Simulation summary

| crystal | symmetry | method | result |
|---|---|---|---|
| orthorhombic Cd4SeS3 | No. 31 | r2SCAN | powder d_eff 8.67 pm/V; maximum SHG coefficient d for parallel pump and harmonic polarizations 16.0 pm/V; Miller coefficient 0.087 pm/V |
| ScH2/α-Ga2O3 (0001) | - | r2SCAN | interfacial energy σ -4.19 J m-2 |